Within r2SCAN+rVV10, cubic SrF₂(111) on trigonal BiPO₄(0001) is found to have an interface separation energy of 0.606 J m⁻², a d_min (film–substrate) of 2.36 angstrom and an interface dipole Δ of -0.473 eV. Within r2SCAN+rVV10, hexagonal SrPd₅(0001) on fcc Cu(111), fit 3 is found to have an interface separation energy of 3.36 J m⁻², a d_min (film–substrate) of 2.41 angstrom and a contact potential Vc of 0.155 eV. P63mc GaN(11-20) on Pnna BiNbO4(010) was studied in r2SCAN+rVV10, where its interface separation energy equals 1.17 J m⁻², its d_min (film–substrate) equals 1.99 angstrom and its interface dipole Δ equals 2.14 eV. Within r2SCAN+rVV10, orthorhombic Ti₃B₄(001) on hexagonal Ru(0001) is found to have an interface separation energy of 4.22 J m⁻², a d_min (film–substrate) of 2.40 angstrom and a contact potential Vc of -1.39 eV. monoclinic SrGeO₃(101̄) on rhombohedral Bi₂GeTe₄(0001) was studied in r2SCAN+rVV10, where its interface separation energy equals 0.280 J m⁻², its d_min (film–substrate) equals 3.03 angstrom and its interface dipole Δ equals 0.0642 eV. Within r2SCAN+rVV10, antifluorite K₂Te(111) on hexagonal perovskite Ba₅Ta₄O₁₅(0001) is found to have an interface separation energy of 0.884 J m⁻², a d_min (film–substrate) of 2.74 angstrom and an interface dipole Δ of 0.779 eV. hexagonal MoS₂(0001) on rhombohedral Sb₂TeSe₂(0001) was studied in r2SCAN+rVV10, where its interface separation energy equals 0.30 J m⁻² and its d_min (film–substrate) equals 3.56 angstrom. tetragonal Cu₂HgGeS₄(001) on tetragonal WO₃(001) was studied in r2SCAN+rVV10, where its interface separation energy equals 0.477 J m⁻², its d_min (film–substrate) equals 2.00 angstrom and its interface dipole Δ equals -1.49 eV. the Cu₃Au(111)/BiOCl(001) (matlockite structure) interface was studied in r2SCAN+rVV10 (remark: this method failed a lab check: a work of adhesion's change between two substrates), where its work of interfacial separation per unit area equals 0.42 J m⁻², its work of adhesion (capped at twice the metal surface energy) equals 0.42 J m⁻² and its equilibrium contact angle equals 138 degrees. Pm-3n V3Sn(111) on Pnma MoGe2(001) was studied in r2SCAN+rVV10, where its interface separation energy equals 4.45 J m⁻², its d_min (film–substrate) equals 2.39 angstrom and its contact potential Vc equals -0.24 eV. Within r2SCAN+rVV10, 413 MAX phase AlTi₄N₃(0001) on orthorhombic Bi₂TeO₆(110) (remark: this method failed a lab check: work of separation) is found to have an interface separation energy of 6.72 J m⁻². face-centered cubic Au(100) on tetragonal Ba₃In₂O₆(001) was studied in r2SCAN+rVV10 (remark: this method failed a lab check: work of separation), where its interface separation energy equals 0.86 J m⁻². the Pd(111)/AlN(112̄0) (wurtzite structure) interface was studied in r2SCAN+rVV10 (remark: this method failed its lab check), where its work of interfacial separation per unit area equals 2.26 J m⁻², its work of adhesion (capped at twice the metal surface energy) equals 2.26 J m⁻² and its equilibrium contact angle equals 79 degrees. Within r2SCAN+rVV10, orthorhombic Ge₂ON₂(110) on rhombohedral NaNO₃(101̄1) is found to have an interface separation energy of 0.847 J m⁻², a d_min (film–substrate) of 1.92 angstrom and an interface dipole Δ of 1.33 eV. Within r2SCAN+rVV10, P63/mmc Ta2GaC(0001) on P63/mmc Ru(10-11), fit 3 is found to have an interface separation energy of 6.10 J m⁻², a d_min (film–substrate) of 2.44 angstrom and a contact potential Vc of -0.0748 eV. Within r2SCAN+rVV10, trigonal SrZn₂As₂(0001) on hexagonal MoTe₂(0001) is found to have an interface separation energy of 0.394 J m⁻², a d_min (film–substrate) of 3.27 angstrom and an interface dipole Δ of 0.280 eV. face-centered cubic Pt(111) on monoclinic La₂SiO₅(101̄) was studied in r2SCAN+rVV10 (remark: this method failed a lab check: work of separation), where its interface separation energy equals 1.23 J m⁻². Within r2SCAN+rVV10, rhombohedral RbLaS₂(0001) on α-Li₂O(111) is found to have an interface separation energy of 0.169 J m⁻², a d_min (film–substrate) of 2.58 angstrom and an interface dipole Δ of -0.241 eV. hexagonal TaSi₂(0001) on rhombohedral ZnPtF₆(011̄2) was studied in r2SCAN+rVV10 (remark: this method failed a lab check: work of separation), where its interface separation energy equals 2.22 J m⁻². rhombohedral InSe(0001) on tetragonal Ba₄As₂O(001) was studied in r2SCAN+rVV10, where its interface separation energy equals 0.427 J m⁻², its d_min (film–substrate) equals 3.46 angstrom and its interface dipole Δ equals 1.57 eV. Within r2SCAN+rVV10, F-43m BeTe(100) on C2/c Ba2ZnO3(001) is found to have an interface separation energy of 1.62 J m⁻², a d_min (film–substrate) of 1.46 angstrom and an interface dipole Δ of 3.05 eV. Within r2SCAN+rVV10, hexagonal WN(0001) on tetragonal WSi₂(110), fit 3 is found to have an interface separation energy of 5.62 J m⁻², a d_min (film–substrate) of 2.45 angstrom and a contact potential Vc of 0.964 eV. Within r2SCAN+rVV10, hexagonal ScTe(101̄0) on hexagonal Tb(101̄0) is found to have an interface separation energy of 1.32 J m⁻², a d_min (film–substrate) of 3.03 angstrom and a contact potential Vc of 0.247 eV. Within r2SCAN+rVV10, hexagonal WS₂(0001) on orthorhombic InBr(010) is found to have an interface separation energy of 0.303 J m⁻², a d_min (film–substrate) of 3.31 angstrom and an interface dipole Δ of 0.154 eV.